With PBEsol+D3, we obtain for a freestanding sheet of Bi2Sb2TeSe5 (remark: doubtful: it includes the strain energy of another functional's geometry) a mixing energy relative to isostructural BiSbTe3 and BiSbSe3 sheets of 26.80 meV per atom.